DFT results

formula; space group; method; result
trigonal Hg3S2Se; P3m1; MACE-MPA-0 (machine-learned potential); "unit cell volume (12 atoms) 340.8 Å³; volume per atom 28.40 Å³"
rhombohedral F6PTl; R-3; r2SCAN+rVV10; unit cell volume (hexagonal axes, Z = 3) 329.0 Å³
cubic Ru3V; Pm-3m; DFT-r2SCAN; unit cell volume (4 atoms) 53.82 Å³
Ni2GeSi; Pmc21; DFT-PBEsol; "unit cell volume 99.61 Å³; number of formula units Z 2"
B2 RuTi; Pm-3m; PET-MAD-S 1.6 (machine-learned potential); unit cell volume (Z = 1) 29.03 Å³
rhombohedral BrF6Rb; R-3m; PET-MAD-S 1.6 (machine-learned potential); "unit cell volume (hexagonal axes) 392.5 Å³; number of formula units Z 3"
hexagonal Nb3S6Sn; P63/mcm; DFT-r2SCAN; "unit cell volume 425.8 Å³; number of formula units Z 2; volume per atom 21.29 Å³"
orthorhombic B2Ta; Pmmn; DFT-HSE06; "unit cell volume 62.46 Å³; number of formula units Z 2"
cubic CaInPdPt; F-43m; MACE-MPA-0 (machine-learned potential); unit cell volume (Z = 4) 309.7 Å³
cubic PaW2; Fd-3m; DFT-r2SCAN; "unit cell volume (24 atoms) 471.4 Å³; volume per atom 19.64 Å³"
monoclinic IrSiTe; P21/c; AM05; "unit cell volume 228.0 Å³; number of formula units Z 4"
ScIr2In; Fm-3m; TM; unit cell volume (16 atoms) 262.0 Å³